Calculated properties

| Crystal | Space group | Functional | Result |
|---|---|---|---|
| orthorhombic K2ZnS2 | Ibam | r2SCAN+rVV10 | volume of the conventional unit cell (Z = 4) 512.4 Å³ |
| TiMoCSi | Pmm2 | r2SCAN | unit-cell volume 106.7 Å³; number of atoms in the cell 8 |